Computed values

MgB9N (R-3m); r²SCAN; binding energy E_b of the Frohlich hole polaron: 62 meV; electron polaron binding energy (Fröhlich model): 35 meV
CuPt-ordered In2AsP (R3m); r²SCAN; binding energy E_b of the Frohlich hole polaron: 8 meV; electron polaron binding energy (Fröhlich model): 3 meV